crystal, space group, case, theory, result
molybdenite (MoS2), "P63/mmc, hexagonal", interstitial H paired with Ta replacing Mo, r²SCAN, binding energy (> 0 is attractive) for Ta_Mo′ + H_i^{•} → (Ta_Mo-H_i)^{×} 0.60 eV
TiRh3, Pm-3m, "Cu substituting for Rh, 8.33% Cu", r²SCAN, DOS near EF (about ±0.4 eV) 0.793 states/eV per atom
C12H17NOZn, "P-1, triclinic", -, r2SCAN+rVV10 shifted to the HSE06 gap, n∞ 1.84; ε_inf 3.39; real part of the complex refractive index at 589 nm 1.96; long-wavelength birefringence 0.487; 589 nm birefringence 0.668; Vd 6.4
CoAl3O6, R3, -, r2SCAN+U, calculated direct band gap 3.40 eV